{"formula": "Cs₂LiInCl₆", "sg": "P4/mmm, no. 123", "xc": "DFT-PBEsol", "unit cell volume [Å³]": 280.1, "number of atoms in the cell": 10}
{"formula": "chalcopyrite CuGaSe₂", "xc": "DFT (LDA)", "unit cell volume [Å³]": 332.5, "number of atoms in the cell": 16, "volume per atom [Å³]": 20.78}
{"formula": "Sb3Al3PAs5", "sg": "P3m1", "xc": "DFT (LDA)", "unit cell volume [Å³]": 315.1, "number of atoms in the cell": 12}
{"formula": "Sn2SSe", "sg": "R-3m", "xc": "PET-OMat-S (machine-learned potential)", "unit cell volume (hexagonal axes) [Å³]": 316.4, "number of formula units Z": 3}
{"formula": "hexagonal Na₃Sb", "sg": "P6₃/mmc, no. 194", "xc": "DFT (LDA)", "unit cell volume [Å³]": 219.3, "number of formula units Z": 2}
{"formula": "Pd₄CuGaAs", "sg": "P4/mmm, no. 123", "xc": "DFT (r2SCAN)", "unit cell volume (7 atoms) [Å³]": 105.3}
{"formula": "Mg₄SnSeS₂Te₂", "sg": "Pm, no. 6", "xc": "SevenNet-0 (machine-learned potential)", "unit cell volume [Å³]": 465.7, "number of atoms in the cell": 20, "volume per atom [Å³]": 23.28}
{"formula": "Cs₃RbCl₄", "sg": "Pm-3m, no. 221", "xc": "DFT-PBEsol", "unit cell volume [Å³]": 318.4, "number of formula units Z": 1, "volume per atom [Å³]": 39.80}